Simulation summary

- Mg<sub>3</sub>O<sub>8</sub>V<sub>2</sub> (space group Cmce, orthorhombic), ε<sub>biax</sub> = +0.5% in the (001) plane: DD-RSH-CAM computed smallest direct gap 6.983 eV [observed: unstrained Mg3O8V2 (Cmce): optical gap = 3.85 eV (fundamental absorption boundary, optical absorption)]
- Ba<sub>2</sub>GePt<sub>6</sub>Si (space group C2/m, monoclinic): DFT (r2SCAN) quadrupole coupling size (Ge) 38.9 MHz, highest NQR line (Ge) 6.46 MHz, field gradient Vzz (Si) -3.29 ×10²¹ V/m², field gradient's asymmetry (Si) 0.25
- GaLiSTe (space group Cc, monoclinic): DFT (r2SCAN) volume 24.6 Å³ per atom
- Ba3Pd2Sb4 (space group C2/m): r2SCAN+rVV10 mean Bader charge (Ba) 1.25 e, mean Bader charge (Pd) -0.66 e, mean Bader charge (Sb) -0.61 e
- K<sub>2</sub>Zn(H<sub>2</sub>P<sub>2</sub>O<sub>7</sub>)<sub>2</sub>·2H<sub>2</sub>O (space group P-1, triclinic), substitutional N on the O site, crystallographic site 2i, (x, y, z) = (0.24, 0.49, 0.83): hybrid DFT (HSE06) transition level above valence band (0/-1) 2.59 eV, transition level below conduction band (0/-1) 4.55 eV
- NiPt5Cu4 (space group P4/mmm): hybrid DFT (HSE06) density of states within about 0.2 eV of the Fermi level 0.403 states/eV per atom, spin polarisation near the Fermi level -12.41 %, largest spin moment on one atom 1.383 μB
- Tl3Cu2NiF9 (space group P-3m1): r2SCAN+U volume 13.7 Å³ per atom
- GaAs0.0625P0.6875Sb0.25/Al0.5Ga0.5As0.8125P0.1875 on In0.3125Al0.6875P(110): HSE06 with spin–orbit coupling electron barrier from the first layer into the second -0.058 eV, hole barrier from the first layer into the second 0.438 eV, computed first layer's gap 1.539 eV, computed second layer's gap 1.919 eV
- HfIr<sub>4</sub>La<sub>2</sub>Si<sub>3</sub> (space group P-4m2, tetragonal): DFT (r2SCAN) mean Bader charge (La) 1.58 e, mean Bader charge (Hf) 1.58 e, mean Bader charge (Ir) -1.60 e, mean Bader charge (Si) 0.55 e
- MgPbSSe (space group R3m, rhombohedral), uniaxial strain ∥ [0001]: -2.4%: DFT (LDA) volume 22.2 Å³ per atom
- InRh<sub>5</sub>Zn<sub>4</sub> (space group P4/mmm, tetragonal): DFT (r2SCAN) width of hyperbolic range 0.00 eV, mean interband ε2 from 800 to 2500 nm 16
- CrNiO3 (space group R-3): DFT (r2SCAN) density 5.617 g/cm³, mean distance to the nearest neighbour 1.877 Å, lattice constant a 4.888 Å, lattice constant c 13.60 Å, mean distance from the Cr site to its 6 nearest neighbours 1.920 Å
- Mg2TeS (space group R3m), electrons: HSE06 with spin–orbit coupling Seebeck coefficient at 900 K (doping 1e+18 per cm³) -462 μV/K, Seebeck coefficient at 900 K (doping 1e+19 per cm³) -269 μV/K, Seebeck coefficient at 900 K (doping 1e+20 per cm³) -108 μV/K
- rhombohedral Sb<sub>2</sub>TeSe<sub>2</sub>(0001) on a tetragonal Ba<sub>2</sub>SnO<sub>4</sub>(001) substrate: r2SCAN+rVV10 work of separation 0.34 J/m², shortest distance across 3.13 Å
- CdClO<sub>2</sub>Sb (space group P2<sub>1</sub>/m, monoclinic): DFT (r2SCAN) mean electron mass 0.76 electron masses
- KLiBeO2 (space group C2/c): DFT (r2SCAN) energy above hull 25 meV/atom, cohesive energy 4.57 eV/atom, density 2.85 g/cm³